Within r2SCAN meta-GGA, SrCa$_4$P$_8$ [C2/m] (300 K) is found to have a κ$_L$ ∥ a (within one 100 nm grain) of 3.0 W/mK, a lattice contribution to the thermal conductivity along b within one grain of size 100 nm of 2.4 W/mK and an intragranular κ$_{lat}$ along the c axis (grain size 100 nm) of 3.5 W/mK. ZnIn$_3$AsTe$_4$ [P1] was studied in r2SCAN and r2SCAN+rVV10 (remark: signs depend on the cell's orientation), where its EO coefficient r52 equals -2.79 pm/V, its EO coefficient r11 equals -0.37 pm/V, its EO coefficient r32 equals -0.22 pm/V, its EO coefficient r13 equals 0.22 pm/V, its EO coefficient r43 equals -0.20 pm/V and its EO coefficient r51 equals 0.15 pm/V.